When monoclinic Y6CSe5 (space group C2/m, #12) is calculated with r2SCAN, the real part of the dielectric function at 633 nm is -0.08 and the Im(ε) at 633 nm is 3.0.

When Y(0001)/ML HfSe2 is calculated with r2SCAN+rVV10 (remark: the sheet didn't stay whole), the work of separation without relaxation is 2.39 J/m2, the equilibrium interlayer distance d_eq is 2.01 Å, the WF of the contact is 3.24 eV and the change in vacuum level upon adsorption of the 2D material is 1.46 eV.

We ran r2SCAN+rVV10 on monolayer In2Se3-tet stacked on monolayer arsenene and found that its E_b is 11.80 meV/Å², its van der Waals gap is 3.616 Å and its interfacial dipole step ΔV is 0.004 eV.

We ran r2SCAN with independent particles and HSE06's gap on orthorhombic B3AsP2 (space group Cmc21, #36) (gap: HSE06, wavelength: 589, thickness: 500) and found that its variation of the optical absorption onset with polarisation is 0.36 eV, its α at λ = 589 nm is 0.07 per μm, its photovoltaic efficiency limit for an absorber thickness of 500 nm is 2.6 % and its ε_∞ (IPA) is 8.47.